Ga6AlAsSb6 [Imm2] | PBEsol | S-wave velocity of the polycrystalline material: 2.457 km s⁻¹ | Debye temperature ΘD from the average sound velocity: 268.5 K
Ca3Bi3As2PSe2S [P1] | r2SCAN | S-wave velocity of the polycrystalline material: 2.400 km s⁻¹ | Debye temperature ΘD from the average sound velocity: 265.9 K
Ga2PAs [P21/m] | PBEsol | S-wave velocity of the polycrystalline material: 3.129 km s⁻¹ | Debye temperature ΘD from the average sound velocity: 370.9 K
Ti9Al4Ga2 [Cm] | PET-OMat-S (machine-learned potential) | S-wave velocity of the polycrystalline material: 3.032 km s⁻¹ | Debye temperature ΘD from the average sound velocity: 398.2 K
GaVSe4 [P-1] | PET-OMat-S (machine-learned potential) | S-wave velocity of the polycrystalline material: 2.011 km s⁻¹ | Debye temperature ΘD from the average sound velocity: 240.6 K
Ti4CoNiAl5 [Pm] | MACE-MPA-0 (machine-learned potential) | S-wave velocity of the polycrystalline material: 3.436 km s⁻¹ | Debye temperature ΘD from the average sound velocity: 462.4 K
Cs3KNa2P3H3 [R3] | PBEsol | S-wave velocity of the polycrystalline material: 1.548 km s⁻¹ | Debye temperature ΘD from the average sound velocity: 170.1 K
LaY5Sb4As2 [P1] | PET-OMAD-S (machine-learned potential) | S-wave velocity of the polycrystalline material: 2.343 km s⁻¹ | Debye temperature ΘD from the average sound velocity: 256.4 K
MgCd2Sn2Se5 [R-3m], ordering with R-3m symmetry, 20% of pairs unlike | PET-OMAD-S (machine-learned potential) | S-wave velocity of the polycrystalline material: 2.006 km s⁻¹ | Debye temperature ΘD from the average sound velocity: 233.3 K
CdAu2GeS2Se2 [C2] | PBEsol | S-wave velocity of the polycrystalline material: 1.177 km s⁻¹ | Debye temperature ΘD from the average sound velocity: 135.4 K
Ba2Zn3CdO6 [C2] | MACE-MPA-0 (machine-learned potential) | S-wave velocity of the polycrystalline material: 2.525 km s⁻¹ | Debye temperature ΘD from the average sound velocity: 342.3 K
CuGaTeSe [Cc] | PBEsol | S-wave velocity of the polycrystalline material: 2.199 km s⁻¹ | Debye temperature ΘD from the average sound velocity: 253.4 K
Pt4Fe4Ga [I4/mmm] | PBEsol | S-wave velocity of the polycrystalline material: 2.218 km s⁻¹ | Debye temperature ΘD from the average sound velocity: 312.9 K
LiCo2GaSe4 [I-42m] | PBEsol | S-wave velocity of the polycrystalline material: 1.948 km s⁻¹ | Debye temperature ΘD from the average sound velocity: 236.7 K
Al4Se5S [P1] | PBE0 | S-wave velocity of the polycrystalline material: 2.526 km s⁻¹ | Debye temperature ΘD from the average sound velocity: 285.3 K
Be4SeO3 [P-43m] | LDA | S-wave velocity of the polycrystalline material: 5.323 km s⁻¹ | Debye temperature ΘD from the average sound velocity: 847.3 K
Ba2H2Br3Cl [Pm] | PET-OMat-S (machine-learned potential) | S-wave velocity of the polycrystalline material: 1.468 km s⁻¹ | Debye temperature ΘD from the average sound velocity: 159.8 K
CrMoNi8 [P4/m] | SevenNet-l3i5 (machine-learned potential) | S-wave velocity of the polycrystalline material: 2.826 km s⁻¹ | Debye temperature ΘD from the average sound velocity: 422.0 K
Ga2AlTe4 [Aem2] | PET-OMat-S (machine-learned potential) | S-wave velocity of the polycrystalline material: 1.446 km s⁻¹ | Debye temperature ΘD from the average sound velocity: 149.2 K
LaAgMgIn4 [P4/mmm] | HSE06 | S-wave velocity of the polycrystalline material: 2.119 km s⁻¹ | Debye temperature ΘD from the average sound velocity: 238.1 K
HgZn3S2Se2 [Pmm2] | PBEsol | S-wave velocity of the polycrystalline material: 2.106 km s⁻¹ | Debye temperature ΘD from the average sound velocity: 250.2 K
La2Fe2SiGe3 [P-1] | PET-OMat-S (machine-learned potential) | S-wave velocity of the polycrystalline material: 2.654 km s⁻¹ | Debye temperature ΘD from the average sound velocity: 326.9 K
CuSn2GaO4 [C2/m] | PBEsol | S-wave velocity of the polycrystalline material: 2.572 km s⁻¹ | Debye temperature ΘD from the average sound velocity: 354.1 K
Mg4NbSO4 [I4/m] | PBEsol | S-wave velocity of the polycrystalline material: 4.169 km s⁻¹ | Debye temperature ΘD from the average sound velocity: 615.6 K